DFT results

P42/mnm SnO2(100) on P21 Te2O5(001) / r2SCAN+rVV10 / work of separation: 1.09 J/m² / shortest distance across: 2.06 Å / interface dipole: 0.85 eV
monoclinic La₈Co₃Rh (Cm) / r2SCAN meta-GGA / states at the Fermi level: 0.73 per eV per atom
C9H9NNaO7PS (P-1) / r2SCAN+rVV10 / field gradient Vzz (N): -6.40 ×10²¹ V/m² / field gradient's asymmetry (N): 0.20 / quadrupole coupling size (N): 3.16 MHz / highest NQR line (N): 2.53 MHz / field gradient Vzz (S): -23.1 ×10²¹ V/m² / field gradient's asymmetry (S): 0.79
monoclinic Y₄PtSeS₂ (P2/m) / r2SCAN meta-GGA / states at the Fermi level: 0.49 per eV per atom
triclinic C₁₂H₁₆I₃KMnO₁₅ (P1) / r2SCAN+U+rVV10 / Curie Weiss temperature: -0.054 K
triclinic C₈H₂₀S₂Si₂ (P-1) / r2SCAN+rVV10 / electron density of states mass: 7.2 m_e / effective density of conduction states at 300 K: 4.8e+20 per cm³ / distance to the next conduction band: 0.01 eV / hole mass: 7.3 m_e / hole density of states mass: 6.1 m_e / effective density of valence states at 300 K: 3.8e+20 per cm³
Na2Mg2BiP (P4mm) / r2SCAN shifted to the HSE06 gap / calculated onset above band gap: 0.18 eV / onset of direct absorption at 10 per μm: 2.43 eV / direct absorption at 589 nm: 5.4 per μm / efficiency of an ideal solar cell 0.5 μm thick by direct absorption: 22.4 %
rhombohedral ordered Ba₀.₅Sr₀.₅I₀.₅Cl₁.₅ (R3m) / DD-r2SCANH / calculated smallest direct gap: 7.334 eV
amorphous HfO₂/AlLu interface / r2SCAN meta-GGA (remark: a learned potential made the glass) / work function of the parted electrode: 3.15 eV / unrelaxed work of separation: 3.09 J/m²
triclinic TlBi₃Te₂I₆ (P-1) / r2SCAN+rVV10 / calculated least direct gap: 1.65 eV
α-Bi₂Ti₄O₁₁ (201)/cubic GaSb (110) junction / r2SCAN+rVV10 / work of separation: 0.541 J/m² / shortest distance across: 1.86 Å
tetragonal MgV₂Ir₃ (P4/mmm) / r2SCAN meta-GGA / volume: 14.2 Å³/atom
rhombohedral NaPtO₃ (R-3) / r2SCAN meta-GGA / spin polarisation of current: -99 %
tetragonal SrFeGaP (P4/nmm) / r2SCAN meta-GGA / Curie Weiss temperature: -1000 K
cubic Ca₄Al₆O₁₃ (I-43m), Si_Al, in the growth that favours it most / r2SCAN with HSE06 band edges / formation energy with Fermi level at valence band top (charge +1): -3.85 eV / formation energy with Fermi level at valence band top (charge 0): 1.55 eV
cubic Rb₄PbMg₃F₁₂ (Im-3m) / r2SCAN meta-GGA / energy above hull: 39 meV/atom / cohesive energy: 4.37 eV/atom / density: 4.60 g/cm³ / formation energy with spin-orbit coupling: -3.275 eV/atom
orthorhombic HfTa₂C₂ (Immm) / HSE06 hybrid DFT / lowest optical phonon at the zone centre (negative if imaginary): 123.1 cm⁻¹
Ta2Pd9Te (P4/mmm) / r2SCAN meta-GGA / mean Bader charge (Ta): 1.63 e / mean Bader charge (Pd): -0.36 e / mean Bader charge (Te): -0.01 e
rhombohedral Rh₃In₄ (R-3m) / r2SCAN meta-GGA / unscreened plasma energy of free electrons: 4.99 eV / least unscreened plasma energy over polarisations: 4.05 eV / lowest plasmon: 12.51 eV / plasmonic quality −ε1/ε2 at 633 nm: 0.47 / sunlight absorbed by an opaque piece: 42 % / daylight through a 10 nm film: 36 %
Li3CuAl2O6 (C2/m) / r2SCAN shifted to the HSE06 gap / onset of direct absorption at 1 per μm: 3.09 eV / calculated onset above band gap: 0.08 eV / onset of direct absorption at 10 per μm: 3.24 eV / direct absorption at 589 nm: 0.00 per μm / efficiency of an ideal solar cell 0.5 μm thick by direct absorption: 3.3 %
W₀.₅Mo₀.₅Te₂/MoSe₂ vdW heterojunction / HSE06 with r2SCAN's spin-orbit shift / calculated lower sheet's gap: 1.79 eV / calculated upper sheet's gap: 1.29 eV
τ-MnAl (P4/mmm) / r2SCAN meta-GGA / calculated band gap: 0.00 eV
hexagonal K₃Bi (P6₃/mmc) / r2SCAN+rVV10 / bulk over shear modulus: 1.78 / longitudinal sound speed: 2.67 km/s / transverse sound speed: 1.52 km/s / mean sound speed: 1.69 km/s / Debye temperature: 142 K / minimum lattice thermal conductivity: 0.25 W/(m K)
indium beta-alumina (InAl₁₁O₁₇) / r2SCAN meta-GGA / highest phonon frequency: 1043 cm-1 / mean phonon frequency: 477 cm-1 / Debye temperature of the mean phonon frequency: 915 K / widest phonon gap: 124 cm-1 / zero point energy: 88.7 meV/atom / isochoric specific heat at 298 K: 0.687 J/(g K)
orthorhombic ordered Mg₀.₇₅Zn₀.₂₅O (Pmmm), p-type carriers / HSE06 + spin-orbit coupling / Seebeck coefficient at 300 K (doping 1e+18 per cm³): 630 μV/K / Seebeck coefficient at 300 K (doping 1e+19 per cm³): 432 μV/K / Seebeck coefficient at 300 K (doping 1e+20 per cm³): 241 μV/K / Seebeck coefficient at 300 K (doping 1e+21 per cm³): 91 μV/K
tetragonal ordered YPt₂Sn₀.₅Si₁.₅ (P-4m2) / r2SCAN meta-GGA (remark: metallic, and in good metals electrons carry most of the heat) / bulk over shear modulus: 4.47 / longitudinal sound speed: 4.27 km/s / transverse sound speed: 1.77 km/s / mean sound speed: 2.00 km/s / Debye temperature: 227 K / minimum lattice thermal conductivity: 0.63 W/(m K)
monoclinic ordered Sr₀.₅Ca₁.₅PuN₃ (C2/m) / r2SCAN meta-GGA / energy above hull: 26 meV/atom / cohesive energy: 4.87 eV/atom / density: 6.98 g/cm³
hexagonal HoPtAs (P6₃/mmc) / r2SCAN meta-GGA / volume: 19.8 Å³/atom
hexagonal Nb₄ZnInC₂ (P-6m2) / r2SCAN meta-GGA (remark: metallic, and in good metals electrons carry most of the heat) / electronic thermal conductivity by Wiedemann Franz at 300 K: 18 W/(m K) / bulk over shear modulus: 1.63 / longitudinal sound speed: 6.25 km/s / transverse sound speed: 3.63 km/s / mean sound speed: 4.02 km/s / Debye temperature: 484 K / minimum lattice thermal conductivity: 1.2 W/(m K)
cubic Ba₆SnO₈ (Fm-3m), +3% biaxial strain in the (001) plane / DFT-LDA / calculated smallest direct gap: 1.548 eV
monoclinic Ca₆S₅ (C2/m) / r2SCAN+rVV10 / energy above hull: 44 meV/atom / cohesive energy: 4.82 eV/atom / density: 2.45 g/cm³
Ga2AlSb3 (I-4m2) / HSE06 + spin-orbit coupling / undoped conductivity over relaxation time (a, 600 K): 0.00047 ×10¹⁸ per Ω m s / undoped conductivity over relaxation time (a, 900 K): 0.023 ×10¹⁸ per Ω m s / undoped conductivity over relaxation time (c, 600 K): 0.00039 ×10¹⁸ per Ω m s / undoped conductivity over relaxation time (c, 900 K): 0.019 ×10¹⁸ per Ω m s